According to DFT-HSE06, holes trapped by the film itself in amorphous Si₂N₂O (mean value for the sites sampled) (remark: this method failed its lab check in oxides; a learned potential made the glass) has a (+1/0) thermodynamic transition level above the valence band edge of 0.44 eV and a (+1/0) thermodynamic transition level below the conduction band edge of 4.25 eV.
At the DFT-HSE06 level, a N vacancy in magnesium germanium nitride (I-42d, tetragonal) shows a (+3/+2) thermodynamic transition level above the valence band edge of 0.38 eV, a (+3/+2) thermodynamic transition level below the conduction band edge of 3.58 eV, a (+2/+1) thermodynamic transition level above the valence band edge of 0.43 eV, a (+2/+1) thermodynamic transition level below the conduction band edge of 3.53 eV, a (+1/0) thermodynamic transition level above the valence band edge of 2.76 eV and a (+1/0) thermodynamic transition level below the conduction band edge of 1.20 eV.
At the r2SCAN with HSE06 band edges level, a Si-for-vanadium substitution in scheelite-type lutetium vanadate (remark: further charges may be stable) shows a (0/-1) thermodynamic transition level above the valence band edge of 1.18 eV and a (0/-1) thermodynamic transition level below the conduction band edge of 2.99 eV.
At the DD-RSH-CAM level, a C vacancy in ScAl₃C₃ (P6₃/mmc, hexagonal) (Wyckoff 4f, x = 1/3, y = 2/3, z = 0.09) (remark: further charges may be stable) shows a (+2/+1) thermodynamic transition level above the valence band edge of 0.77 eV, a (+2/+1) thermodynamic transition level below the conduction band edge of 0.00 eV, a (+1/0) thermodynamic transition level above the valence band edge of 0.77 eV and a (+1/0) thermodynamic transition level below the conduction band edge of 0.00 eV.
At the DFT-HSE06 level, interstitial F in amorphous InGaZnO4 (mean over sites) (remark: this method failed its lab check; a learned potential made the glass; the carrier often lies away from the defect) shows a (0/-1) thermodynamic transition level above the valence band edge of 1.10 eV and a (0/-1) thermodynamic transition level below the conduction band edge of 1.59 eV.
According to DFT-HSE06, C on As's site in CuAu-ordered Ga2AsP (P-4m2) has a (0/-1) thermodynamic transition level above the valence band edge of 0.03 eV and a (0/-1) thermodynamic transition level below the conduction band edge of 1.86 eV.
At the DFT-HSE06 level, a Mg-for-Si substitution adjacent to a C-for-O substitution in α-quartz silicon(IV) oxide (P3₂21, trigonal) (remark: C_O–Mg_Si(+1) may not be converged) shows a (+1/0) thermodynamic transition level above the valence band edge of 4.44 eV and a (+1/0) thermodynamic transition level below the conduction band edge of 3.34 eV.
At the DD-RSH-CAM level, a S vacancy in SrAu₂S₂ (I4₁/amd, tetragonal) (remark: further charges may be stable) shows a (+2/0) thermodynamic transition level above the valence band edge of 0.51 eV, a (+2/0) thermodynamic transition level below the conduction band edge of 2.44 eV, a (0/-2) thermodynamic transition level above the valence band edge of 2.61 eV and a (0/-2) thermodynamic transition level below the conduction band edge of 0.35 eV.
According to r2SCAN with HSE06 band edges, Mg on Al's site in ZnAlON (Pmc21) (remark: further charges may be stable) has a (0/-1) thermodynamic transition level above the valence band edge of 0.99 eV and a (0/-1) thermodynamic transition level below the conduction band edge of 2.45 eV.
According to r2SCAN with HSE06 band edges, interstitial F in Na3ScF6 (P21/c) has a (+1/0) thermodynamic transition level above the valence band edge of 1.17 eV, a (+1/0) thermodynamic transition level below the conduction band edge of 8.16 eV, a (0/-1) thermodynamic transition level above the valence band edge of 2.57 eV and a (0/-1) thermodynamic transition level below the conduction band edge of 6.76 eV.
At the r2SCAN with HSE06 band edges level, Dy on Ge's site in Ge(SO3)2 (P21/c) (remark: further charges may be stable; 4f levels left out) shows a (+1/0) thermodynamic transition level above the valence band edge of 1.32 eV, a (+1/0) thermodynamic transition level below the conduction band edge of 3.75 eV, a (0/-1) thermodynamic transition level above the valence band edge of 2.30 eV and a (0/-1) thermodynamic transition level below the conduction band edge of 2.77 eV.
According to DD-RSH-CAM, a Fe-for-Al substitution in AgCd₂AlS₄ (I-42m, tetragonal) has a (0/-1) thermodynamic transition level above the valence band edge of 1.95 eV and a (0/-1) thermodynamic transition level below the conduction band edge of 1.18 eV.
According to r2SCAN+rVV10 with HSE06 band edges, Zn vacancy in AgCuZnSnTe4 (I-4) (remark: further charges may be stable) has a (-1/-2) thermodynamic transition level above the valence band edge of 0.12 eV and a (-1/-2) thermodynamic transition level below the conduction band edge of 0.32 eV.
At the DD-RSH-CAM level, interstitial N in α-SrCN2 (Pnma) shows a (+1/0) thermodynamic transition level above the valence band edge of 3.03 eV, a (+1/0) thermodynamic transition level below the conduction band edge of 3.37 eV, a (0/-1) thermodynamic transition level above the valence band edge of 3.93 eV, a (0/-1) thermodynamic transition level below the conduction band edge of 2.47 eV, a (-1/-2) thermodynamic transition level above the valence band edge of 4.93 eV and a (-1/-2) thermodynamic transition level below the conduction band edge of 1.46 eV.
According to r2SCAN with HSE06 band edges, Ga on Ge's site in SrGa2Ge2O8 (P21/c) (site 4e at 0.06 0.08 0.74) has a (0/-1) thermodynamic transition level above the valence band edge of 2.06 eV and a (0/-1) thermodynamic transition level below the conduction band edge of 3.09 eV.
According to PBE0, Zn on Al's site next to Zn on Al's site in wurtzite AlN (P63mc) has a (+1/0) thermodynamic transition level above the valence band edge of 0.64 eV, a (0/-1) thermodynamic transition level above the valence band edge of 1.10 eV and a (-1/-2) thermodynamic transition level above the valence band edge of 2.17 eV.
At the DFT-r2SCAN level, a W-for-Zr substitution in amorphous ZrSiO₄ (mean value for the sites sampled) (remark: the same calculation in HSE06 failed its lab check; a learned potential made the glass) shows a (+2/+1) thermodynamic transition level above the valence band edge of 2.08 eV, a (+1/0) thermodynamic transition level above the valence band edge of 3.00 eV and a (0/-1) thermodynamic transition level above the valence band edge of 3.77 eV.
At the DFT-HSE06 level, a La-for-Hf substitution in hafnium(IV) oxide (Pca2₁, orthorhombic) shows a (0/-1) thermodynamic transition level above the valence band edge of 0.75 eV and a (0/-1) thermodynamic transition level below the conduction band edge of 5.34 eV.
At the DFT-HSE06 level, O on F's site in ScF3 (Pm-3m) shows a (+2/+1) thermodynamic transition level above the valence band edge of 1.06 eV, a (+2/+1) thermodynamic transition level below the conduction band edge of 7.74 eV, a (+1/0) thermodynamic transition level above the valence band edge of 2.08 eV, a (+1/0) thermodynamic transition level below the conduction band edge of 6.71 eV, a (0/-1) thermodynamic transition level above the valence band edge of 4.33 eV and a (0/-1) thermodynamic transition level below the conduction band edge of 4.47 eV.
At the r2SCAN+rVV10 with HSE06 band edges level, O on N's site in ThNBr (P4/nmm) (remark: further charges may be stable) shows a (+1/0) thermodynamic transition level above the valence band edge of 3.60 eV and a (+1/0) thermodynamic transition level below the conduction band edge of 0.02 eV.
According to DFT-HSE06, a vanadium-for-Mg substitution in ordered Mg₀.₅Cd₀.₅Se (P-4m2, tetragonal) has a (+1/0) thermodynamic transition level above the valence band edge of 1.55 eV and a (+1/0) thermodynamic transition level below the conduction band edge of 0.95 eV.
According to PBE0, a Ga vacancy adjacent to an Al-for-Ga substitution in beta-gallium sesquioxide (remark: Al_Ga–v_Ga can rearrange into a lower defect) has a (0/-1) thermodynamic transition level above the valence band edge of 1.65 eV.
According to r2SCAN+rVV10 with HSE06 band edges, a Pm-for-Ag substitution in silver gallium ditelluride (I-42d, tetragonal) (remark: further charges may be stable; 4f levels left out) has a (+2/0) thermodynamic transition level above the valence band edge of 0.67 eV and a (+2/0) thermodynamic transition level below the conduction band edge of 0.57 eV.
At the DD-RSH-CAM level, interstitial Li in UO3 (Pm-3m) (remark: The perfect crystal gains by a distortion that a defect or a carrier set off in another calculation, so it is probably unstable at 0 K, and these numbers are for the undistorted form) shows a (+1/0) thermodynamic transition level above the valence band edge of 2.00 eV and a (+1/0) thermodynamic transition level below the conduction band edge of 2.53 eV.
According to DFT-HSE06, F on S's site in Y2S3 (Pnma) (site 4c at 0.27 0.25 0.19) has a (+1/0) thermodynamic transition level above the valence band edge of 1.43 eV and a (+1/0) thermodynamic transition level below the conduction band edge of 0.02 eV.
At the r2SCAN with HSE06 band edges level, Zr on Y's site in Y4Hf3O12 (P-1) (site 2i at 0.11 0.13 0.4) (remark: further charges may be stable) shows a (+1/0) thermodynamic transition level above the valence band edge of 5.23 eV and a (+1/0) thermodynamic transition level below the conduction band edge of 0.89 eV.
According to DFT-HSE06, a F-for-O substitution in cubic perovskite barium zirconium oxide (remark: further charges may be stable) has a (+1/0) thermodynamic transition level above the valence band edge of 4.69 eV and a (+1/0) thermodynamic transition level below the conduction band edge of 0.00 eV.
According to r2SCAN+rVV10 with HSE06 band edges, a Li-for-Cd substitution in Ag₂CdSiTe₂Se₂ (C2, monoclinic) has a (0/-1) thermodynamic transition level above the valence band edge of 0.07 eV and a (0/-1) thermodynamic transition level below the conduction band edge of 1.26 eV.
According to r2SCAN+rVV10 with HSE06 band edges, interstitial Mg in Mg₃Te₂Se (Cc, monoclinic) (remark: further charges may be stable) has a (+2/+1) thermodynamic transition level above the valence band edge of 2.52 eV, a (+2/+1) thermodynamic transition level below the conduction band edge of 0.69 eV, a (+1/0) thermodynamic transition level above the valence band edge of 2.82 eV and a (+1/0) thermodynamic transition level below the conduction band edge of 0.38 eV.
According to r2SCAN+rVV10 with HSE06 band edges, an Ag vacancy in BaAg₂SnSe₄ (I222, orthorhombic) has a (0/-1) thermodynamic transition level above the valence band edge of 0.03 eV and a (0/-1) thermodynamic transition level below the conduction band edge of 0.83 eV.
At the DFT-HSE06 level, a P-for-Si substitution in Cu₂SiSe₃ (Cc, monoclinic) shows a (+1/0) thermodynamic transition level above the valence band edge of 0.24 eV, a (+1/0) thermodynamic transition level below the conduction band edge of 1.15 eV, a (0/-1) thermodynamic transition level above the valence band edge of 0.65 eV and a (0/-1) thermodynamic transition level below the conduction band edge of 0.75 eV.
At the DFT-HSE06 level, O on P's site in Ga3AlP4 (I-42m) shows a (+1/0) thermodynamic transition level above the valence band edge of 1.49 eV, a (+1/0) thermodynamic transition level below the conduction band edge of 0.80 eV, a (0/-1) thermodynamic transition level above the valence band edge of 1.60 eV and a (0/-1) thermodynamic transition level below the conduction band edge of 0.69 eV.